Computed values

PtRhCo4 (No. 5) | r2SCAN meta-GGA | net magnetic moment 1.50 μB per atom
Rb2LiBi (Cmcm) | DFT (PBEsol) | mean electron effective mass 0.10 electron masses
Ti7SiN8 (Fm-3m), at 600 K | r2SCAN meta-GGA | frequency below which heat is carried (50%) 95 cm-1 | frequency below which heat is carried (90%) 175 cm-1
Pmmn Cu3Sn(100) on Pm-3m VRh3(111) | r2SCAN+rVV10 | work of separation 3.83 J/m² | shortest distance across 2.63 Å | contact potential -0.438 eV
Y2CaO4 (No. 227) | r2SCAN meta-GGA | shear modulus 49.5 GPa | Young's modulus 131 GPa | Poisson ratio 0.32 | density 4.23 g/cm³ | hydrostatic bulk modulus 120 GPa | universal anisotropy index 0.43
Zn6Ga (R-3) | r2SCAN meta-GGA | nearest neighbours (Zn–Zn) 2.51 Å | nearest neighbours (Zn–Ga) 2.78 Å
Zn4Au5Ge (No. 123), (110) slab, 4.5 Å thick film | HSE06 hybrid DFT (remark: doubtful) | density of states within about 0.2 eV of the Fermi level 0.251 states/eV per atom
Nb3C2P (No. 194) | r2SCAN meta-GGA | bulk modulus 258 GPa